Simulation summary

formula & space group & system & functional & remark & result \\
\hline
monoclinic Cs3BAs2 & C2/c & free holes & HSE06 + spin-orbit coupling & - & Seebeck coefficient α for a doping density of 1e+18/cm³ at 600 K 745 μV K⁻¹; Seebeck coefficient α for a doping density of 1e+19/cm³ at 600 K 547 μV K⁻¹; Seebeck coefficient α for a doping density of 1e+20/cm³ at 600 K 348 μV K⁻¹; Seebeck coefficient α for a doping density of 1e+21/cm³ at 600 K 151 μV K⁻¹ \\
monoclinic Ge2AsS2 & C2/m & free holes & r2SCAN + spin-orbit coupling & The undoped crystal's own electrons and holes change the coefficient by 10 μV/K or more up to 10²¹ per cm³ at 300 K, up to 10²¹ at 600 K and up to 10²¹ at 900 K, and the second set's often at heavier doping and lower temperature too. Those values hang on the overlap, and on giving electrons and holes the same relaxation time. r2SCAN can close a real gap. HSE06 gives these bands no gap & Seebeck coefficient α for a doping density of 1e+18/cm³ at 600 K 11 μV K⁻¹; Seebeck coefficient α for a doping density of 1e+19/cm³ at 600 K 11 μV K⁻¹; Seebeck coefficient α for a doping density of 1e+20/cm³ at 600 K 10 μV K⁻¹; Seebeck coefficient α for a doping density of 1e+21/cm³ at 600 K 4 μV K⁻¹ \\
orthorhombic Cs2P3 & Fmmm & free holes & r2SCAN + spin-orbit coupling & The undoped crystal's own electrons and holes change the coefficient by 10 μV/K or more up to 10¹⁸ per cm³ at 900 K, and the second set's often at heavier doping and lower temperature too. Those values hang on the gap, and on giving electrons and holes the same relaxation time. r2SCAN usually makes a gap too narrow. HSE06 gives these bands a gap of 1.37 eV & Seebeck coefficient α for a doping density of 1e+18/cm³ at 600 K 598 μV K⁻¹; Seebeck coefficient α for a doping density of 1e+19/cm³ at 600 K 401 μV K⁻¹; Seebeck coefficient α for a doping density of 1e+20/cm³ at 600 K 215 μV K⁻¹; Seebeck coefficient α for a doping density of 1e+21/cm³ at 600 K 87 μV K⁻¹ \\
MgMoO4·H2O & P-1 & electrons & HSE06 + spin-orbit coupling & - & Seebeck coefficient α for a doping density of 1e+18/cm³ at 600 K -774 μV K⁻¹; Seebeck coefficient α for a doping density of 1e+19/cm³ at 600 K -576 μV K⁻¹; Seebeck coefficient α for a doping density of 1e+20/cm³ at 600 K -378 μV K⁻¹; Seebeck coefficient α for a doping density of 1e+21/cm³ at 600 K -186 μV K⁻¹ \\
monoclinic La2O(CN2)2 & C2/c & free holes & HSE06 + spin-orbit coupling & - & Seebeck coefficient α for a doping density of 1e+18/cm³ at 600 K 758 μV K⁻¹; Seebeck coefficient α for a doping density of 1e+19/cm³ at 600 K 560 μV K⁻¹; Seebeck coefficient α for a doping density of 1e+20/cm³ at 600 K 362 μV K⁻¹; Seebeck coefficient α for a doping density of 1e+21/cm³ at 600 K 171 μV K⁻¹ \\
monoclinic BiSb3Te6 & Cm & free holes & HSE06 + spin-orbit coupling & - & Seebeck coefficient α for a doping density of 1e+18/cm³ at 600 K 59 μV K⁻¹; Seebeck coefficient α for a doping density of 1e+19/cm³ at 600 K 194 μV K⁻¹; Seebeck coefficient α for a doping density of 1e+20/cm³ at 600 K 173 μV K⁻¹; Seebeck coefficient α for a doping density of 1e+21/cm³ at 600 K 39 μV K⁻¹ \\
zinc-blende ZnS & F-43m & free holes & HSE06 + spin-orbit coupling & - & Seebeck coefficient α for a doping density of 1e+18/cm³ at 600 K 678 μV K⁻¹; Seebeck coefficient α for a doping density of 1e+19/cm³ at 600 K 480 μV K⁻¹; Seebeck coefficient α for a doping density of 1e+20/cm³ at 600 K 286 μV K⁻¹; Seebeck coefficient α for a doping density of 1e+21/cm³ at 600 K 117 μV K⁻¹ \\
monoclinic Cu2GeS3 & - & free holes & r2SCAN + spin-orbit coupling & The undoped crystal's own electrons and holes change the coefficient by 10 μV/K or more up to 10¹⁹ per cm³ at 600 K and up to 10¹⁹ at 900 K, and the second set's often at heavier doping and lower temperature too. Those values, of which some even have their sign reversed, hang on the gap, and on giving electrons and holes the same relaxation time. r2SCAN usually makes a gap too narrow. HSE06 gives these bands a gap of 1.20 eV & Seebeck coefficient α for a doping density of 1e+18/cm³ at 600 K 174 μV K⁻¹; Seebeck coefficient α for a doping density of 1e+19/cm³ at 600 K 470 μV K⁻¹; Seebeck coefficient α for a doping density of 1e+20/cm³ at 600 K 291 μV K⁻¹; Seebeck coefficient α for a doping density of 1e+21/cm³ at 600 K 126 μV K⁻¹ \\
monoclinic Ba(C2H2O4)(C2O4)·2H2O & C2/c & free holes & r2SCAN + spin-orbit coupling & The holes are so heavy that they may hop rather than move in bands, which the calculation assumes & Seebeck coefficient α for a doping density of 1e+18/cm³ at 600 K 796 μV K⁻¹; Seebeck coefficient α for a doping density of 1e+19/cm³ at 600 K 598 μV K⁻¹; Seebeck coefficient α for a doping density of 1e+20/cm³ at 600 K 399 μV K⁻¹; Seebeck coefficient α for a doping density of 1e+21/cm³ at 600 K 194 μV K⁻¹ \\
perovskite YGaO3 & Pnma & electrons & HSE06 + spin-orbit coupling & - & Seebeck coefficient α for a doping density of 1e+18/cm³ at 600 K -480 μV K⁻¹; Seebeck coefficient α for a doping density of 1e+19/cm³ at 600 K -285 μV K⁻¹; Seebeck coefficient α for a doping density of 1e+20/cm³ at 600 K -115 μV K⁻¹ \\
dolomite-type SrSn(BO3)2 & R-3 & holes & r2SCAN + spin-orbit coupling & - & Seebeck coefficient α for a doping density of 1e+18/cm³ at 600 K 831 μV K⁻¹; Seebeck coefficient α for a doping density of 1e+19/cm³ at 600 K 633 μV K⁻¹; Seebeck coefficient α for a doping density of 1e+20/cm³ at 600 K 435 μV K⁻¹; Seebeck coefficient α for a doping density of 1e+21/cm³ at 600 K 240 μV K⁻¹ \\
tetragonal AgCuZnSiTe4 & I-4 & electron carriers & HSE06 + spin-orbit coupling & - & Seebeck coefficient α for a doping density of 1e+18/cm³ at 600 K -482 μV K⁻¹; Seebeck coefficient α for a doping density of 1e+19/cm³ at 600 K -288 μV K⁻¹; Seebeck coefficient α for a doping density of 1e+20/cm³ at 600 K -124 μV K⁻¹; Seebeck coefficient α for a doping density of 1e+21/cm³ at 600 K -52 μV K⁻¹ \\